Computed values

## monoclinic CrPSe3S (C2/m, no. 12), 600 K
r²SCAN+rVV10 results
κ_L ∥ a (within one 100 nm grain): 2.4 W/mK
lattice contribution to the thermal conductivity along b within one grain of size 100 nm: 1.6 W/mK
grain-interior phonon thermal conductivity parallel to c at 100 nm grain size: 0.39 W/mK

## UTeI (Pmmn)
r²SCAN+rVV10 results
in-plane conduction-band effective mass: 0.68 m0
m*_DOS (electrons): 1.1 m0
effective DOS N_c (T = 300 K): 3e+19 per cm³
ΔE to next CB (same spin): 0.00 eV
effective mass of a hole (m*_h): 3.9 m0
m_h* (∥ layers): 2.6 m0

## trigonal Bi4Mg5Ba (P-3m1, no. 164), 300 K
r²SCAN+rVV10 results
phonon frequency below which 50% of the heat is carried for a grain size of 100 nm: 44 cm⁻¹
phonon frequency below which 90% of the heat is carried for a grain size of 100 nm: 92 cm⁻¹

## orthorhombic Cu2BaSe2 (Pnma, no. 62)
r2SCAN results
energy spacing of the two uppermost valence bands: 0.15 eV